{"compound": "bismuth trioxide", "space_group": "Pbcn, #60", "method": "r2SCAN+rVV10", "calculated monolayer band gap [eV]": 3.48, "calculated lowest single-layer direct bandgap [eV]": 3.55, "calculated SOC-included band gap Eg of the monolayer [eV]": 3.19}
{"compound": "C10H14MnO9", "space_group": "P-1", "method": "HSE", "calculated monolayer band gap [eV]": 4.50}
{"compound": "GeSbS", "space_group": "Pnna, #52", "method": "HSE", "calculated monolayer band gap [eV]": 2.77}
{"compound": "diphosphorus trisulfide", "space_group": "P2_1/c, #14", "method": "HSE", "calculated monolayer band gap [eV]": 3.45}
{"compound": "scandium triiodide", "space_group": "R-3, #148", "method": "HSE", "calculated monolayer band gap [eV]": 3.18}
{"compound": "TlSbO3", "space_group": "R-3", "method": "HSE", "calculated monolayer band gap [eV]": 4.08}
{"compound": "CaCe2Br6", "space_group": "C2/m, #12", "method": "r2SCAN+rVV10", "calculated monolayer band gap [eV]": 0.54, "calculated monolayer minimum same-spin direct bandgap [eV]": 0.59}
{"compound": "MgRhF6", "space_group": "C2/m", "method": "HSE", "calculated monolayer band gap [eV]": 2.31}